Simulation summary

[LDA] CdO (Fm-3m): volume of the conventional unit cell = 100.5 Å³, number of formula units Z = 4, volume per atom = 12.56 Å³
[PBEsol] SrCd2O3 (Immm, #71): cell volume V (12 atoms) = 176.6 Å³
[r²SCAN] CoSi9 (R-3m): volume of the unit cell (hexagonal axes) = 1098 Å³, number of formula units Z = 6
[r2SCAN+rVV10] K2PtAs2 (Cmcm): unit cell volume (20 atoms) = 545.8 Å³
[PBE] LiLuRh (Pnma, #62): volume of the unit cell (12 atoms) = 219.2 Å³
[SevenNet-l3i5+D3(BJ) (machine-learned potential)] Ca6SO2Br6 (P-31m, #162): unit cell volume = 368.6 Å³, number of atoms in the cell = 15
[PET-OMat-S (machine-learned potential)] AuAlSiSe4 (I-4, #82): unit-cell volume (14 atoms) = 349.3 Å³, volume per atom = 24.95 Å³
[r2SCAN+U] SrCa3Mn8O16 (Pm, #6): cell volume (28 atoms) = 313.0 Å³, volume per atom = 11.18 Å³
[HSE06] SrMg2In2 (I4/mmm): cell volume (Z = 2) = 288.1 Å³
[r2SCAN+rVV10] Cs3LaI4Br2 (P-4, #81): unit cell volume = 905.4 Å³, number of atoms in the cell = 20
[PET-OMat-S+D3(BJ) (machine-learned potential)] BiSbTe3 (R3m): volume of the unit cell (hexagonal axes) = 493.7 Å³, number of formula units Z = 3
[PBE] RuFe2Ni (P4/mmm, #123): cell volume V (4 atoms) = 49.31 Å³
[SevenNet-l3i5 (machine-learned potential)] La2YAlO6 (P3m1, #156): unit cell volume (10 atoms) = 144.7 Å³
[PBEsol] TaV3N3 (C2/m, #12): cell volume V = 138.6 Å³, number of formula units Z = 2, volume per atom = 9.899 Å³
[r²SCAN] Mg3UN4 (I4/mmm, #139): conventional cell volume = 182.6 Å³, number of atoms in the cell = 16
[PW91] Ni (Im-3m, #229): volume of the unit cell = 21.94 Å³, number of atoms in the cell = 2, volume per atom = 10.97 Å³
[PET-MAD-S 1.6+D3(BJ) (machine-learned potential)] YScN2 (Cm, #8): unit-cell volume = 412.0 Å³, number of atoms in the cell = 32
[r²SCAN] InSnI3 (Cmcm, #63): cell volume (20 atoms) = 809.8 Å³
[r2SCAN+U] Cs2LiCeF6 (Fm-3m): volume of the conventional unit cell (40 atoms) = 714.4 Å³
[r2SCAN+rVV10] SrRhN (P4_2/mmc, #131): unit cell volume (Z = 2) = 109.1 Å³
[vdW-DF3-opt1] Hf2TaS5Te (P3m1, #156): unit-cell volume (Z = 1) = 196.8 Å³, volume per atom = 21.87 Å³
[PBEsol] GaAlPSb (P3m1, #156): unit cell volume = 97.64 Å³, number of atoms in the cell = 4
[r2SCAN+rVV10] Y5Ge2Bi2 (Cmce, #64): unit cell volume (Z = 4) = 973.4 Å³
[HSE06] Sr3CaN2Cl2 (Cm, #8): cell volume (16 atoms) = 352.6 Å³
[r²SCAN] Hf2Pd5Au (P4/mmm, #123): unit cell volume (8 atoms) = 129.8 Å³, volume per atom = 16.22 Å³
[HSE06+D3] Tl4In2Se5 (P4_132, #213): cell volume V = 1455 Å³, number of atoms in the cell = 44, volume per atom = 33.06 Å³
[HSE06] Sc4As3S (Cmmm, #65): volume of the unit cell (16 atoms) = 315.2 Å³
[r2SCAN+rVV10] Cd4SSe3 (P3m1, #156): unit cell volume = 221.8 Å³, number of atoms in the cell = 8
[HSE06] AgMnSnSe4 (Imma) (remark: doubtful): unit cell volume (Z = 4) = 688.5 Å³
[r2SCAN+rVV10] KCdSb (P6_3/mmc, #194): unit cell volume = 200.4 Å³, number of atoms in the cell = 6
[r²SCAN] MgZn2BeTe4 (I-4, #82): cell volume (Z = 2) = 451.4 Å³, volume per atom = 28.21 Å³
[r²SCAN] Cu8In6Sn6Bi3Sb (Pm, #6): cell volume V = 539.6 Å³, number of atoms in the cell = 24, volume per atom = 22.48 Å³